Crystal, Space group, System, Theory, Result
Y₃SiN₂, P6₃/mmc, -, r2SCAN meta-GGA, formation enthalpy -1.45 eV per atom
LaCo2SnSb, P4/nmm, -, r2SCAN meta-GGA, density of states at the Fermi energy including spin-orbit interaction 0.75 per eV per atom
Al₂In₃PSb₄, C2, ε_biax = -3% in the (001) plane, SCAN, directional harmonic mean hole mass ⟨1/m_h*⟩⁻¹ 0.140 m₀
Y₅GaS₄ (yttrium gallium sulfide), I4/m, -, r2SCAN meta-GGA, electric field gradient V_zz at Ga 2.27 ×10²¹ V/m²; Ga quadrupolar asymmetry parameter η_Q 0.00; unsigned quadrupole coupling constant (QCC) of Ga 9.40 MHz; max. NQR freq. (Ga) 4.70 MHz; electric field gradient V_zz at S 0.83 ×10²¹ V/m²; S quadrupolar asymmetry parameter η_Q 0.95
Ca₄SnSe₅ (calcium tin selenide), C2/m, electrons in the conduction band, HSE06 with spin–orbit coupling, (PF/τ)_max (300 K) 10 ×10¹⁰ W/(m K² s); (PF/τ)_max (600 K) 30 ×10¹⁰ W/(m K² s); (PF/τ)_max (900 K) 54 ×10¹⁰ W/(m K² s)
BaGaBO₃F₂, P6₃/m, "Ga-site vacancy, in the growth limit that most favours this defect", r²SCAN with HSE06 band edges, formation energy at the VBM for charge state -3 13.99 eV
Gd2TiO5, Pnma, -, r2SCAN meta-GGA, effective electron mass in the b direction 1.5 m₀; effective electron mass in the c direction 2.0 m₀
Tl₃SnV₂F₉ (thallium tin vanadium fluoride), P3̄m1, -, HSE06 hybrid DFT, calculated smallest valence-to-conduction band separation at the same k-point 2.04 eV; calculated E_g^SOC 1.79 eV